DFT results

## orthorhombic CaPdSn (Pnma)
r2SCAN meta-GGA results
conventional cell volume (Z = 4): 271.9 Å³

## perovskite Ti₃AlC
DFT (PBEsol) results
cell volume: 70.98 Å³
number of atoms in the cell: 5

## orthorhombic Zr₃VN₂ (Amm2)
DFT (PBEsol) results
unit cell volume: 171.4 Å³
number of formula units Z: 2

## BeTe (P42/mnm)
r2SCAN meta-GGA results
cell volume V: 190.1 Å³
number of formula units Z: 4

## stannite Ag₂CdGeSe₄
r2SCAN meta-GGA results
unit-cell volume (16 atoms): 423.0 Å³
volume per atom: 26.44 Å³

## hexagonal Y₃CoPd₂Sn₃ (P6̄2m)
r2SCAN meta-GGA results
volume of the unit cell: 188.0 Å³
number of formula units Z: 1

## Na3AgSe2 (Ibam)
r2SCAN meta-GGA results
volume of the unit cell: 588.5 Å³
number of atoms in the cell: 24

## tetragonal Na₂HgSnSe₄ (I4̄2m)
HSE06 hybrid DFT results
cell volume (16 atoms): 415.0 Å³

## monoclinic Ni₃Sn₄ (C2/m)
DFT (PBEsol) results
unit-cell volume (Z = 2): 244.5 Å³

## tetragonal SrCoSi (P4/nmm)
DFT (PBEsol) results
unit cell volume: 131.5 Å³
number of formula units Z: 2
volume per atom: 21.92 Å³

## tetragonal Nb₂MoGa₂ (P4/mbm)
r2SCAN meta-GGA results
conventional cell volume (10 atoms): 161.4 Å³

## triclinic C₃₁H₁₆Br₂N₉ (P1̄)
PET-OMAD-S+D3(BJ) (machine-learned potential) results
cell volume (Z = 2): 1349 Å³